First-principles data

At the PBE level, NiAs-type aluminium phosphide shows a unit-cell volume (Z = 2) of 65.41 Å³.
At the r²SCAN level, KBiTi$_2$O$_6$ (Fm-3m, No. 225) shows a unit-cell volume (40 atoms) of 471.4 Å³ and a volume per atom of 11.79 Å³.
According to HISS, Y$_6$PdPtAg$_4$ (I4/mmm, No. 139) has a unit-cell volume (24 atoms) of 558.9 Å³.
At the r2SCAN+rVV10 level, indium(III) nitride (P4$_2$/mnm, No. 136) shows a unit-cell volume of 129.9 Å³, a number of formula units Z of 4 and a volume per atom of 16.24 Å³.